Simulation summary

With DFT-r2SCAN, we obtain for magnesium telluride (MgTe) [Fm3̄m] (at 2 GPa) (remark: without LO-TO splitting) a highest phonon wavenumber at q = 0 (without LO–TO splitting) of 166 cm-1. Experimentally, MgTe (phase not stated) at ambient pressure has a zone-centre TO phonon of 235 cm⁻¹ (300 K, Raman spectroscopy).
Calculations on Ba₃Sc₂Cu₂O₅S₂ [I4/mmm] with DFT-PBEsol (remark: without LO-TO splitting) yield a highest phonon wavenumber at q = 0 (without LO–TO splitting) of 709 cm-1.
With DFT-PBEsol, we obtain for Mn₅Al₂ [R3̄m] (remark: doubtful; without LO-TO splitting) a highest phonon wavenumber at q = 0 (without LO–TO splitting) of 427 cm-1.
With DFT-PBEsol, we obtain for GaAl₄N₅ [Immm] (remark: without LO-TO splitting) a highest phonon wavenumber at q = 0 (without LO–TO splitting) of 770 cm-1.
With DFT-PBEsol, we obtain for Tl3NbS4 [I-43m] (remark: without LO-TO splitting) a highest phonon wavenumber at q = 0 (without LO–TO splitting) of 419 cm-1.
With PET-OMAD-S (machine-learned potential), we obtain for WAlO₄ [Cmmm] (+1% biaxial strain in the (001) plane) (remark: without LO-TO splitting) a highest phonon wavenumber at q = 0 (without LO–TO splitting) of 840 cm-1.
Calculations on CsK2F3 [P-3m1] with DFT-PBEsol (remark: without LO-TO splitting) yield a highest phonon wavenumber at q = 0 (without LO–TO splitting) of 273 cm-1.
With DFT-r2SCAN, we obtain for TlTe [I4/mcm] (remark: without LO-TO splitting) a highest phonon wavenumber at q = 0 (without LO–TO splitting) of 149 cm-1.
Calculations on PtZn₂Si [P6₃/mmc] with PET-OMat-S (machine-learned potential) (remark: without LO-TO splitting) yield a highest phonon wavenumber at q = 0 (without LO–TO splitting) of 330 cm-1.
With PET-OMAD-S (machine-learned potential), we obtain for YSc₂N₃ [Pmmn] (remark: without LO-TO splitting) a highest phonon wavenumber at q = 0 (without LO–TO splitting) of 635 cm-1.
With SevenNet-0 (machine-learned potential), we obtain for Sr2CuInO3S [P4/nmm] (remark: without LO-TO splitting) a highest phonon wavenumber at q = 0 (without LO–TO splitting) of 602 cm-1.
Calculations on monoclinic Ba₂BiTaO₆ with DFT-PBEsol (remark: without LO-TO splitting) yield a highest phonon wavenumber at q = 0 (without LO–TO splitting) of 759 cm-1.